With DFT (PBEsol), we obtain for Ba$_2$BiH (space group P4/nmm) an elastic Debye temperature of 187.1 K.
With MACE-MPA-0 (machine-learned potential), we obtain for In$_2$Ga$_2$PN$_2$Sb (space group P$\bar{4}$) ((2,2) superlattice) an elastic Debye temperature of 264.1 K.
Calculations on Cs2MgBr3Cl (space group Immm) with r2SCAN meta-GGA yield an elastic Debye temperature of 144.5 K.
With r2SCAN meta-GGA, we obtain for RhRu$_5$ (space group Cmmm) an elastic Debye temperature of 563.8 K.
Calculations on VAg$_4$ (space group C2/m) with PET-OMat-S (machine-learned potential) yield an elastic Debye temperature of 229.6 K.
With DFT (PBEsol), we obtain for Ba$_2$Ca$_2$O$_2$SeTe (space group P3m1) an elastic Debye temperature of 216.4 K.
Calculations on Rh$_2$ZnGa (space group P4/mmm) with DFT (PBEsol) yield an elastic Debye temperature of 420.1 K.
Calculations on TiSi$_5$C$_6$ (space group P3m1) with r2SCAN meta-GGA yield an elastic Debye temperature of 910.6 K.
Calculations on BaSrMoWO$_8$ (space group I$\bar{4}$m2) with LDA+U yield an elastic Debye temperature of 246.1 K.
Calculations on NaIrS2 (space group R3m) with DFT (PBEsol) yield an elastic Debye temperature of 265.9 K.